Simulation summary

| Crystal | Space group | Method | Remark | Result |
|---|---|---|---|---|
| LaCu<sub>4</sub>Fe<sub>3</sub>O<sub>12</sub> | Im-3 | DFT-r2SCAN | - | total moment μ<sub>tot</sub> 7.27 μB per formula unit |
| HfTiMo<sub>4</sub> | F-43m | DFT-PBE | - | total magnetic moment 0.00 μB/formula unit |
| MoReS<sub>4</sub> | P-6m2 | rev-vdW-DF2 | - | net moment per formula unit 0.39 μB |
| Ce2AlVO6 | P21/c | r2SCAN+U | the magnetic order is undecided | total magnetic moment 4.0 μB/formula unit |
| LiYSiO<sub>4</sub> | P2<sub>1</sub>/c | DFT-r2SCAN | - | total spin moment 0.00 μB per formula unit |
| BaSrIn | C2/m | DFT-r2SCAN | - | magnetic moment per formula unit 0.00 μB |
| TlFeHfF<sub>7</sub> | Cmcm | DFT-r2SCAN | another spin order may be lower | total spin moment per formula unit 4.0 μB |
| CuCd<sub>2</sub>ZnO<sub>4</sub> | P3m1 | DFT-PBEsol | another spin order may be lower | net magnetic moment 0.54 μB/formula unit |
| Ta<sub>3</sub>Se<sub>4</sub> | P6<sub>3</sub>/m | DFT-r2SCAN | - | magnetic moment per formula unit 0.00 μB |
| Mo<sub>4</sub>Te<sub>3</sub> | P4/nmm | r2SCAN+rVV10 | - | total magnetic moment per formula unit 0.00 μB |
| CaLaFeWO6 | P1 | r2SCAN+U | - | total magnetic moment 0.00 μB per formula unit |
| NiBi<sub>2</sub>HfO<sub>6</sub> | R3 | DFT-r2SCAN | other calculations of this phase find no net moment | net magnetic moment 2.0 μB/formula unit |
| Co<sub>4</sub>Nb<sub>2</sub>O<sub>9</sub> | P-3c1 | revPBE+D3 | D3 may have made this false; in its own antiferromagnetic order | net moment per formula unit 0.00 μB |
| KOsCa2O6 | Fm-3m | DFT-r2SCAN | another spin order may be lower | total magnetic moment per formula unit 1.00 μB |
| Zr3IrCo2 | P-3m1 | DFT-PBEsol | not the ground state; doubtful | net magnetic moment 1.84 μB/formula unit |
| NaSiB<sub>3</sub> | R-3m | DFT-r2SCAN | - | net moment per formula unit 0.00 μB |